Li2H(OH) in P4/nmm by rev-vdW-DF2 → conventional cell volume 107.3 Å³, number of atoms in the cell 10, volume per atom 10.73 Å³
CaCoNiP2 in I-4m2 by MACE-MPA-0 (machine-learned potential) → unit cell volume (Z = 2) 141.3 Å³, volume per atom 14.13 Å³
Y3Tl5 in Cmcm by DFT-r2SCAN → unit cell volume (Z = 4) 853.4 Å³
CaZn2Sb2 in P-3m1 by PET-OMAD-S (machine-learned potential) → conventional cell volume 123.4 Å³, number of atoms in the cell 5